## copper aluminum telluride (space group Pm)
r2SCAN + SOC results
remark: The undoped crystal's own electrons and holes change the coefficient by 10 μV/K or more up to 10¹⁸ per cm³ at 900 K, and the second set's often at heavier doping and lower temperature too. Those values hang on the gap, and on giving electrons and holes the same relaxation time. r2SCAN usually makes a gap too narrow. HSE06 gives these bands a gap of 1.30 eV
S$_{undoped}$(600 K) with DOS scattering: 111 uV/K
S$_{undoped}$(900 K) with DOS scattering: -26 uV/K

## Ti5Si2Sb (space group I4/mcm)
r2SCAN results
shear modulus: 88.1 GPa
Young's modulus (Y): 218 GPa
Poisson's ratio σ: 0.24
ρ: 5.26 g/cm³
bulk modulus of elasticity: 137 GPa
elastic anisotropy index Aᵁ: 0.15

## SnSTe (space group F$\bar{4}$3m), in the ReSTe lattice
PBEsol results
mean density of states in a window of roughly ±0.4 eV centred on E$_F$: 0.323 states/eV per atom
G$_H$: 18.65 GPa
VRH-averaged elastic modulus E: 53.20 GPa
elastic stiffness c11: 147.8 GPa
elastic stiffness c12: 106.1 GPa
elastic stiffness c44: 17.33 GPa

## Ca$_2$CuAuAs$_2$ (space group P$\bar{6}$m2)
r2SCAN results
number of 3d electrons per copper atom in filled states: 9.8
barycentre of the filled part of the Cu 3d band referenced to the Fermi energy: -3.68 eV
number of 5d electrons per gold atom in filled states: 9.5
barycentre of the filled part of the Au 5d band referenced to the Fermi energy: -5.92 eV
number of 4s electrons per arsenic atom in filled states: 1.7
barycentre of the filled part of the As 4s band referenced to the Fermi energy: -12.03 eV

## CdSnSbP (space group Cc)
HSEsol results
volume per atom: 28.8 Å^3/atom

## BaSrHgSn (space group Amm2)
r2SCAN results
volume per atom: 37.3 Å^3/atom

## VZnGa (space group P6$_3$/mmc), external pressure of 6 GPa
OFR2 results
volume per atom: 13.3 Å^3/atom

## W$_2$Si (space group Fddd), (101) surface
PET-MAD results
adsorption energy of intact H$_2$O from a machine-learned potential, with geometries optimized by the same potential: -1.09 eV

## I-42d AgInS2(103) on I-42d AgInSe2(103), fit 3
HSE06 results
remark: not checked against measurements
VBO (AgInS$_2$ − AgInSe$_2$): -0.32 eV
CBO (AgInS$_2$ − AgInSe$_2$): 0.25 eV

## IrBiSb (space group P2$_1$/c)
HSE06 results
calculated smallest direct band-gap energy E$_g$,dir: 0.61 eV
calculated band gap with SOC: 0.28 eV
calculated smallest same-k valence-to-conduction gap with SOC: 0.59 eV

## C$_{11}$H$_{14}$N$_2$O$_5$ (space group P$\bar{1}$)
r2SCAN+rVV10 results
mean C Bader volume: 8.9 Å³
mean H Bader volume: 6.5 Å³
mean O Bader volume: 15.4 Å³
mean N Bader volume: 10.8 Å³

## Ti4Cr2Ge5 (space group Ibam), neutral Ti vacancy, site 8j at 0.24 0.44 0, Ti-rich
r2SCAN results
defect formation enthalpy ΔH$_f$: 2.14 eV

## NbV$_3$Mo$_2$ (space group P4/mmm)
r2SCAN results
shear modulus: 33.9 GPa
Young's modulus (Y): 96.5 GPa
Poisson's ratio σ: 0.42
ρ: 8.21 g/cm³
bulk modulus of elasticity: 211 GPa
elastic anisotropy index Aᵁ: 3.8

## ordered Pt$_3$Al$_{0.5}$In$_{0.5}$ (space group Fm$\bar{3}$m)
PBEsol results
bulk modulus: 240 GPa

## rock-salt rubidium iodide (space group Fm$\bar{3}$m)
r2SCAN+rVV10 results
average net Bader charge per Rb atom: 0.82 e
average net Bader charge per I atom: -0.82 e

## Lu2Mo3Si4 (space group Pnma)
r2SCAN results
mean Lu Bader volume: 13.7 Å³
mean Mo Bader volume: 16.4 Å³
mean Si Bader volume: 17.2 Å³